## Ag1 Al1 O6 Ti2 (space group C2/m)
DFT (r2SCAN) results
cell volume per atom: 11.1 Å3/atom

## manganese monoselenide (MnSe) (space group P6$_{3}$/mmc)
PBEsol+SOC results
remark: not the ground state
net magnetic moment μ: 1.92 μ_B/atom

## Np3 Rb3 Se8 Th1 (space group C2/m)
r2SCAN+rVV10 results
net magnetic moment μ: 0.80 μ_B/atom

## Ca1 Ce2 K3 S6 (space group C2/m)
r2SCAN+rVV10 results
net magnetic moment μ: 0.00 μ_B/atom

## germanium (Ge), complex formed by N at a substitutional site and P at a substitutional site
hybrid DFT (HSE06) results
pair binding energy (E$_{F}$ at the VBM, positive if bound): 0.44 eV
pair binding energy (E$_{F}$ at midgap, positive if bound): 1.12 eV
pair binding energy (E$_{F}$ at the CBM, positive if bound): 1.12 eV
pair binding energy (neutral pair from neutral constituents, positive if bound): 1.49 eV

## K1 S2 Y1 (space group R$\bar{3}$m), +2% biaxial strain in the (11-20) plane, other dimensions held
WC results
lowest zone-centre optic mode frequency (negative when imaginary): 94.16 cm^-1

## Ga2 Sn5 Y4 (space group P2/m)
DFT (r2SCAN) results
CIE L*: 80
CIELAB a*: 0.00
colour coordinate b*: 0.00
chroma (C*$_{ab}$): 1

## (2 1 0) FeB-type YPt surface (space group Pnma), top layer Pt, then Y
DFT (r2SCAN) results
half the trace of the surface stress tensor (tensile positive): 1.1 N/m

## C$_{6}$H$_{10}$Cl$_{6}$O$_{2}$ (space group P2$_{1}$/c)
r2SCAN+rVV10 results
C 2p electron count per atom (filled states): 2.6
barycentre of the filled part of the C 2p band referenced to the valence band edge E$_{v}$: -5.61 eV
H 1s electron count per atom (filled states): 0.7
barycentre of the filled part of the H 1s band referenced to the valence band edge E$_{v}$: -5.35 eV
O 2p electron count per atom (filled states): 4.5
barycentre of the filled part of the O 2p band referenced to the valence band edge E$_{v}$: -3.61 eV

## Er2 O4 Sr1 (space group Pnma), at 300 K
DFT (r2SCAN) results
a-axis κ$_{ph}$ within one 100 nm crystallite: 2.5 W/mK
intragranular κ$_{lat}$ along the b axis (grain size 100 nm): 6.7 W/mK
c-axis lattice thermal conductivity of a single 100 nm grain: 2.3 W/mK

## Al1 In1 Se2 (space group C2/c)
r2SCAN with spin–orbit coupling results
remark: The undoped crystal's own electrons and holes change the coefficient by 10 μV/K or more up to 10¹⁸ per cm³ at 600 K and up to 10¹⁹ at 900 K, and the second set's often at heavier doping and lower temperature too. Those values, of which some even have their sign reversed, hang on the gap, and on giving electrons and holes the same relaxation time. r2SCAN usually makes a gap too narrow. HSE06 gives these bands a gap of 0.56 eV
undoped electrical conductivity over relaxation time along the best-conducting direction at 300 K: 0.0017 ×10¹⁸ per Ω m s
undoped electrical conductivity over relaxation time along the best-conducting direction at 600 K: 0.17 ×10¹⁸ per Ω m s
undoped electrical conductivity over relaxation time along the best-conducting direction at 900 K: 1.0 ×10¹⁸ per Ω m s
undoped σ/τ along the second-best conducting axis at 300 K: 0.00092 ×10¹⁸ per Ω m s
undoped σ/τ along the second-best conducting axis at 600 K: 0.088 ×10¹⁸ per Ω m s
undoped σ/τ along the second-best conducting axis at 900 K: 0.51 ×10¹⁸ per Ω m s

## Cl1 I1 Te1 Zr1 (space group R3m)
HISS results
theoretical minimum direct band gap: 1.642 eV
reciprocal of the direction-averaged inverse hole effective mass: 0.691 m_0

## Cu1 Sc1 Se3 Zn1 (space group Cm)
HISS results
theoretical minimum direct band gap: 2.678 eV

## SrCuZnGe2 (space group I-4m2)
DFT (r2SCAN) results
magnitude of the Cu quadrupole coupling constant: 7.26 MHz
maximum copper nuclear quadrupole resonance (NQR) frequency: 3.63 MHz
main component V$_{zz}$ of the EFG tensor at Zn: -2.22 ×10²¹ V/m²
Zn-site field-gradient asymmetry parameter: 0.00
magnitude of the Zn quadrupole coupling constant: 6.56 MHz
maximum zinc nuclear quadrupole resonance (NQR) frequency: 1.97 MHz

## Ba3Cr2O8 (space group R-3m)
r2SCAN+U results
heat of formation: -2.69 eV/atom

## Au2 La3 (space group C2/m)
DFT (r2SCAN) results
ω$_{p}$: 3.06 eV
RMS Fermi velocity: 3.32 ×10⁵ m/s
ρλ: 18.4 ×10⁻¹⁶ Ω m²
ħω_p,min: 2.63 eV
maximum plasma frequency: 3.31 eV
resistivity–mean free path product along the best axis: 16.4 ×10⁻¹⁶ Ω m²

## Ruddlesden-Popper K$_{3}$Mn$_{2}$F$_{7}$
r2SCAN+U with the gap of HSE06, with independent particles results
film extinction coefficient at 365 nm: 0.00
index of refraction of the film at 365 nm: 1.47

## O16 Sn7 Ti1 (space group Immm), Sb on the Sn site, site 4j at 0.5 0 0.38
r2SCAN with HSE06 band edges results
remark: further charges may be stable
ε(+1/0) − E$_{v}$: 2.90 eV

## Al1 Ga1 N2 (space group Pmc2$_{1}$), holes
HSE06 with spin–orbit coupling results
Seebeck coefficient S at T = 300 K and doping concentration 1e+18 cm⁻³: 628 μV/K
Seebeck coefficient S at T = 300 K and doping concentration 1e+19 cm⁻³: 431 μV/K
Seebeck coefficient S at T = 300 K and doping concentration 1e+20 cm⁻³: 243 μV/K
Seebeck coefficient S at T = 300 K and doping concentration 1e+21 cm⁻³: 99 μV/K

## Mg3Ga4Ge2 (space group P-62m)
DFT (r2SCAN) results
Ga 4s electron count per atom (filled states): 1.2
DOS-weighted average of E − E$_{F}$ over occupied Ga 4s states: -6.45 eV
Ga 4p electron count per atom (filled states): 2.3
DOS-weighted average of E − E$_{F}$ over occupied Ga 4p states: -4.34 eV
Ge 4s electron count per atom (filled states): 1.5
DOS-weighted average of E − E$_{F}$ over occupied Ge 4s states: -8.82 eV

## Al1 Ba2 O5 Y1 (space group P2$_{1}$/c), at 300 K
DFT (r2SCAN) results
median mean free path of heat-carrying phonons: 25 nm
v$_{median}$ of heat-carrying phonons: 2.6 km s⁻¹
median τ of heat-carrying phonons: 9.1 ps

## IrPtZn6 (space group Pmm2)
DFT (r2SCAN) results
second-order elastic constant C$_{11}$: 260 GPa
second-order elastic constant C$_{12}$: 99.7 GPa
second-order elastic constant C$_{13}$: 108 GPa
second-order elastic constant C$_{22}$: 247 GPa
second-order elastic constant C$_{23}$: 102 GPa
second-order elastic constant C$_{33}$: 193 GPa

## magnesium orthogermanate (Mg$_{2}$GeO$_{4}$) (space group Fd$\bar{3}$m), interstitial Ge
r2SCAN with HSE06 band edges results
remark: further charges may be stable
ε(+4/+2) − E$_{v}$: 1.95 eV
E$_{c}$ − ε(+4/+2): 3.28 eV
ε(+2/+1) − E$_{v}$: 3.66 eV
E$_{c}$ − ε(+2/+1): 1.56 eV
ε(+1/0) − E$_{v}$: 3.71 eV
E$_{c}$ − ε(+1/0): 1.51 eV

## Hf3 Ir2 Y1 (space group Pmc2$_{1}$)
DFT (r2SCAN) results
density of electronic states at ε$_{F}$: 0.80 per eV per atom